L12 Fe3Pt [Pm-3m] by WC => net magnetic moment 7.94 μB per formula unit